Compound	Symmetry	Case	Theory	Result
Ga5 La3 O14 Pd1	P321	-	DFT-r2SCAN	Ga 4s orbital occupancy per atom 0.5; occupied Ga 4s band centre relative to the VBM -5.51 eV; Ga 4p orbital occupancy per atom 0.7; occupied Ga 4p band centre relative to the VBM -3.38 eV; O 2p orbital occupancy per atom 4.9; occupied O 2p band centre relative to the VBM -2.32 eV
CuTaS3	Pnma	-	DFT-r2SCAN	net spin moment 0.00 Bohr magnetons per atom
MoSeBr	F-43m	-	r2SCAN+rVV10	incompressibility 64 GPa
calcite-type gallium borate	-	at 300 K	DFT-r2SCAN	3rd-order/2nd-order force ratio in percent for thermal displacements with classical statistics 12; percentage of the inverse lifetime of heat-carrying phonons due to four-phonon collisions 3; off-diagonal contribution to lattice thermal conductivity in percent 2